Calculated properties

FeKOSe [Ima2] by r²SCAN => volume per atom 22 Å³/atom
Na5Ir2(HF2)F10 [C2] by GGA-PBEsol => volume per atom 13 Å³/atom
In₂Li₃Pb [P3̄m1] by r²SCAN => E_form -0.3 eV per atom
theta-tantalum mononitride by r²SCAN => shear modulus 258 GPa, Young's modulus (Y) 625 GPa; vs lab value: TaN (hcp): Young's modulus 575.6 GPa
HfZrO₄ (hafnium zirconate) [I4₁/a], tantalum-for-hafnium substitution (TaHf), substitution level 1/4 by PBE+U => total magnetic moment per cell 0.945 μB, largest single-site spin moment (m_max) 0.627 μB
BBe₂N₅W₂ [R3m] by r²SCAN => E_form -0.9 eV per atom
KS₂Sb [C2/c], temperature: 300, bands: hse06, carriers: holes, doping: 19 by r2SCAN's bands fitted to HSE06's (with spin-orbit coupling) => HSE06+SOC band gap of the bands used 2.22 eV
ZnO (zinc(II) oxide), +3.6% (0001) biaxial strain by GGA-PBEsol => harmonic mean of the directional hole effective masses 0.391 m₀, VRH shear modulus G 40.41 GPa, polycrystalline Young's modulus (Hill) 109.2 GPa, C11 191.1 GPa, C12 105.7 GPa; vs lab value: unstrained ZnO (P63mc): Young's modulus 120 GPa (303 K), C11 209.7 GPa (single crystal); unstrained ZnO (wurtzite, P63mc): hole mass 0.59 m_e; unstrained ZnO (zincite, P63mc): shear modulus 46.3 GPa (298 K, isotropic average, constant electric field), C12 121.1 GPa (single crystal, 298 K)
Lu₅S₈Tl [C2/m] by r²SCAN => E_form -2.1 eV per atom
PrCo6B3 [R32] by GGA-PBE (remark: 4f moments left out) => magnetization M 0.1 Bohr magnetons per atom
Mo₃S₈W [P6̄m2], -0.75% strain applied along the [112̄0] axis by PBE+D3(BJ) => harmonic mean of the directional hole effective masses 0.731 m₀, energy relative to the unstrained structure 0.723 meV per atom, uniaxial stress (tension positive) -1.668 GPa
CuB6S3 [C2/m] by GGA-PBE => E_form -0.2 eV per atom
In₂MgO₅Sr [Cmcm] by r²SCAN => mh* along the heaviest direction 16.18 m₀, energy separation to the next band at the valence band maximum 0.02 eV, minimum energy separation to the next conduction band for states near the CBM 1.16 eV, minimum VB1–VB2 splitting over states near the VBM 0.00 eV, splitting between the spin-up and spin-down conduction band minima 0.00 eV, energy separation between the VBM and the opposite-spin valence band edge 0.00 eV
lanthanum stannate pyrochlore by r²SCAN => electron density-of-states effective mass 0.36 m₀, minimum directional electron effective mass 0.37 m₀, effective electron mass mn* in the direction of largest mass 0.37 m₀, vertical energy gap from the conduction band edge to the next band up 1.87 eV, hole DOS mass 4.34 m₀, effective hole mass mh* along the direction of smallest mass 1.97 m₀
Li₂CN₂ (lithium carbodiimide) [I4/mmm] by PW91 => electron effective mass m* 0.76 m₀
AsPTa₂ [P6̄m2] by GGA-PBE => E_form -0.7 eV per atom